First-principles data

We ran PBEsol on Hg3 Se4 Te2 Zn3 (space group Cm) and found that its lowest q = 0 optical phonon frequency ν_opt (minus sign if imaginary) is 19.79 1/cm.
When P2 Sr2 Zn1 (space group Ibam) is calculated with r²SCAN+rVV10, the electron mass parallel to the b-axis is 0.37 m₀, the c-axis electron effective mass is 0.85 m₀ and the effective electron mass in the a direction is 1.5 m₀.
We ran HSE06 on Cu2 Te4 Tl1 V1 (space group Cc) and found that its calculated smallest valence-to-conduction band separation at the same k-point is 1.00 eV.
When Be2 Ca1 N2 (space group I4/mcm) (absolute temperature 600 K) is calculated with r²SCAN, the frequency below which phonons contribute 50% of κL in 100 nm grains is 331 1/cm and the frequency below which phonons contribute 90% of κL in 100 nm grains is 615 1/cm.
We ran r²SCAN on Cr1 In3 Ti4 (space group P4/mmm) and found that its shear modulus G is 54.0 GPa, its E is 139 GPa, its Poisson's ratio is 0.29, its D_calc is 6.87 g/cm³, its modulus of hydrostatic compression is 109 GPa and its universal anisotropy index A^U is 1.4.
When O vacancy in LaZnPO (space group P4/nmm) is calculated with DD-RSH-CAM (remark: further charges may be stable), the (2+/+) charge transition level above the VBM is 0.92 eV and the (2+/+) charge transition level below the CBM is 0.82 eV.
When Au1 Nb3 Ta2 (space group P4/mmm) is calculated with r²SCAN, the cell volume per atom is 17.9 Å3/atom.
We ran r²SCAN+U on iron(II) metasilicate (space group C2/c) and found that its average QTAIM atomic volume of Fe is 10.4 Å³, its average QTAIM atomic volume of Si is 2.8 Å³ and its average QTAIM atomic volume of O is 14.2 Å³.
When Al2 Pd1 (space group Fm-3m) is calculated with PET-OMat-S (machine-learned potential), the formation energy per atom is -0.61 eV/atom.
We ran r²SCAN on F6 Li1 Mg1 Tl1 (space group P42nm) and found that its bandgap (r2SCAN, SOC not included) is 4.09 eV.
We ran PET-OMat-S (machine-learned potential) on lithium niobate-type zinc metagermanate and found that its cell volume per atom is 9.9 Å3/atom.
We ran r²SCAN on Cr3Ni2Rh3 (space group Immm) and found that its C44 is 146 GPa, its C55 is 152 GPa and its C66 is 142 GPa.
When O7 Sc3 Ta1 (space group C2221) is calculated with r²SCAN, the powder SHG coefficient is 0.16 pm/V, the d_max for E(2ω) ∥ E(ω) is 0.22 pm/V and the Miller's delta is 0.003 pm/V.
We ran HSE06+BSE on C6H8O4 (space group P1) (at 4 GPa) and found that its Eb (lowest direct exciton) is 2.099 eV and its refractive index n at 589 nm with electron-hole interaction is 1.768.
When Ba3 Mo1 O6 (space group R-3) is calculated with r²SCAN shifted to the HSE06 gap, the optical absorption edge at 1 μm⁻¹ (direct transitions only) is 3.96 eV, the calculated absorption onset relative to the band gap is 0.19 eV, the optical absorption edge at 10 μm⁻¹ (direct transitions only) is 4.24 eV, the 589 nm absorption coefficient due to k-conserving transitions is 0.00 per μm and the theoretical maximum power conversion efficiency of a 0.5 μm thick solar cell from direct absorption is 0.1 %.
When Fe1 S4 V2 (space group C2/m) is calculated with r²SCAN + SOC, the orbital magnetic moment of iron with spins along the b axis is 0.058 μB and the orbital magnetic moment of vanadium with spins along the b axis is -0.022 μB.
We ran PBEsol on Cd2 O8 Ru3 (space group C2/m) and found that its lowest q = 0 optical phonon frequency ν_opt (minus sign if imaginary) is 86.70 1/cm.
We ran r²SCAN on CaFeAl4 (space group Pmma) and found that its compression modulus is 73 GPa.
When Be1 H4 Yb1 (space group C2/c) is calculated with r²SCAN, the solar energy absorption of an opaque layer is 78 %, the light transmittance τv of a 10 nm layer is 71 %, the bandwidth of hyperbolic dispersion is 0.00 eV and the mean ε2 over 800–2500 nm (interband only, no Drude term) is 7.7.
When Cl6 Pb2 Pd1 (space group P21/c) is calculated with r²SCAN+rVV10 and r²SCAN, the electron Fröhlich parameter αe is 7.77 and the mean longitudinal optical phonon energy is 18 meV.
When S3 Sc1 Y1 (space group Pnma) (absolute temperature 300 K) is calculated with r²SCAN, the cutoff frequency for 50% of the phonon heat transport is 69 1/cm and the cutoff frequency for 90% of the phonon heat transport is 211 1/cm.
When KCdNpCl6 (space group P-31c) is calculated with r²SCAN+U, the nearest-neighbour Cd–Cl distance is 2.64 angstrom, the nearest-neighbour Np–Cl distance is 2.77 angstrom and the nearest-neighbour K–Cl distance is 3.16 angstrom.
We ran HSE06 + SOC on an AlxGa1−xN (x = 0.1875)/InxAl1−xN (x = 0.375) heterostructure on a (0001) GaN substrate and found that its conduction band offset Ec(In0.375Al0.625N) − Ec(Al0.1875Ga0.8125N) is -0.613 eV and its calculated bandgap of Al0.1875Ga0.8125N is 3.57 eV.
When Fr1 Lu1 O2 (space group P63/mmc) is calculated with r²SCAN, the ΔE_hull is 63 meV/atom, the D_calc is 9.67 g/cm³ and the formation energy with SOC is -2.749 eV/atom.